Calculated properties

Task: estimate the HSE12s result for V2CuGa [P2_1/m] (remark: doubtful).
Answer: unit-cell volume 105.3 Å³ and number of formula units Z 2